Calculated properties

We ran PET-OMat-S (machine-learned potential) on PrAlO$_3$ (praseodymium orthoaluminate) [R-3c, rhombohedral] and found that its unit-cell volume (hexagonal axes, 30 atoms) is 329.6 Å³ and its volume per atom is 10.99 Å³.

When K$_2$GaNpCl$_6$ [R3, rhombohedral] is calculated with r²SCAN+rVV10, the unit-cell volume (hexagonal axes, Z = 3) is 954.0 Å³.

When In$_3$S$_4$ [Cmmm, orthorhombic] is calculated with DFT-r2SCAN, the unit-cell volume is 318.5 Å³ and the number of atoms in the cell is 14.

When AuCu$_3$Sn$_4$ [Pmma, orthorhombic] is calculated with DFT-r2SCAN, the unit-cell volume is 317.5 Å³, the number of formula units Z is 2 and the volume per atom is 19.85 Å³.

We ran r²SCAN+rVV10 on Pb$_2$PoI$_2$ [R-3m, rhombohedral] and found that its unit-cell volume (hexagonal axes, Z = 3) is 601.0 Å³.

We ran DFT-PBEsol on MgBeO2 [Pmc21] and found that its unit-cell volume (Z = 2) is 73.39 Å³.

When Li$_2$PbO$_2$ [C2/c, monoclinic] is calculated with DFT-r2SCAN, the unit-cell volume (20 atoms) is 238.6 Å³.

We ran DFT-PBE on Sr3Ga3TaSi2O14 [P321] and found that its unit-cell volume (23 atoms) is 313.7 Å³.

We ran PET-OMat-S (machine-learned potential) on ordered PdGe$_{0.5}$Si$_{0.5}$ [Pmn2$_1$, orthorhombic] and found that its unit-cell volume is 126.7 Å³, its number of atoms in the cell is 8 and its volume per atom is 15.83 Å³.

When NbNi2Si3 [R3m] is calculated with DFT-PBEsol, the unit-cell volume (hexagonal axes, 18 atoms) is 250.8 Å³ and the volume per atom is 13.93 Å³.

We ran r²SCAN+D4 on La$_2$Cd$_3$O$_2$Br$_8$ [P-3m1, trigonal] and found that its unit-cell volume is 413.0 Å³ and its number of formula units Z is 1.

When K$_2$TeO$_3$ (potassium tellurate(IV)) [P-3, trigonal] is calculated with MACE-MPA-0 (machine-learned potential), the unit-cell volume (Z = 2) is 253.5 Å³.

We ran SCAN+rVV10 on Ca$_2$UCdO$_6$ [Fm-3m, cubic] and found that its unit-cell volume is 600.5 Å³ and its number of atoms in the cell is 40.

We ran DFT-r2SCAN on In$_3$AsSb$_2$ [Cmc2$_1$, orthorhombic] and found that its unit-cell volume (24 atoms) is 652.3 Å³.

When hcp Ar [P63/mmc] is calculated with rVV10, the unit-cell volume (2 atoms) is 68.66 Å³ and the volume per atom is 34.33 Å³.

We ran vdW-DF2 on cubic cobalt monoxide [Fm-3m, cubic] and found that its unit-cell volume (Z = 4) is 82.80 Å³.

When Zr$_3$RhIr$_2$Sn$_3$ [P-62c, hexagonal] is calculated with DFT-r2SCAN, the unit-cell volume is 343.1 Å³ and the number of formula units Z is 2.

When HfZr$_2$O [Cmmm, orthorhombic] is calculated with LAK, the unit-cell volume is 145.7 Å³, the number of atoms in the cell is 8 and the volume per atom is 18.21 Å³.

When PtCdSeTe [P4/mmm, tetragonal] is calculated with DFT-PBEsol, the unit-cell volume (4 atoms) is 86.65 Å³ and the volume per atom is 21.66 Å³.

When InB$_7$N$_8$ [Cm, monoclinic] is calculated with PET-MAD-S 1.6+D3(BJ) (machine-learned potential), the unit-cell volume is 370.8 Å³ and the number of atoms in the cell is 32.

When InAl4As4Sb [R3m] is calculated with PET-OMAD-S+D3(BJ) (machine-learned potential), the unit-cell volume (hexagonal axes) is 730.8 Å³, the number of formula units Z is 3 and the volume per atom is 24.36 Å³.

We ran DFT-PBEsol on Pb$_2$NbO$_2$(SeO$_3$)$_2$Cl [P2$_1$, monoclinic] and found that its unit-cell volume is 460.6 Å³ and its number of formula units Z is 2.

When CaCuSe$_2$ [P4/mmm, tetragonal] is calculated with DFT (LDA), the unit-cell volume (Z = 1) is 86.40 Å³ and the volume per atom is 21.60 Å³.

When YScN$_2$ [R-3m, rhombohedral] is calculated with PET-MAD-S 1.6+D3(BJ) (machine-learned potential), the unit-cell volume (hexagonal axes, Z = 3) is 154.0 Å³.

We ran DFT-PBE on TaNbP$_2$ [Pmma, orthorhombic] and found that its unit-cell volume is 129.5 Å³, its number of formula units Z is 2 and its volume per atom is 16.19 Å³.

We ran r²SCAN+U on PbCuAsO$_4$ [P-1, triclinic] and found that its unit-cell volume (14 atoms) is 215.0 Å³.

When Nb5Co4Ru2Pt [Imm2] is calculated with DFT-PBEsol, the unit-cell volume is 339.6 Å³ and the number of formula units Z is 2.

When ordered In$_{0.25}$Al$_{0.5}$Ga$_{0.25}$As$_{0.75}$Sb$_{0.25}$ [Cm, monoclinic] is calculated with DFT-r2SCAN, the unit-cell volume (16 atoms) is 411.6 Å³.

When ordered Cd$_{0.5}$Zn$_{0.5}$O [P3m1, trigonal] is calculated with DFT-PBEsol, the unit-cell volume is 111.4 Å³ and the number of atoms in the cell is 8.

We ran DFT-PBEsol on cubic K2TeBr6 [Fm-3m] and found that its unit-cell volume (36 atoms) is 1200 Å³ and its volume per atom is 33.33 Å³.

We ran DFT-PBEsol on TaW$_2$ [C2/m, monoclinic] and found that its unit-cell volume (12 atoms) is 195.0 Å³.

When Sr$_2$PtO$_4$ [Cmmm, orthorhombic] is calculated with r²SCAN+D3(BJ), the unit-cell volume (14 atoms) is 233.0 Å³ and the volume per atom is 16.64 Å³.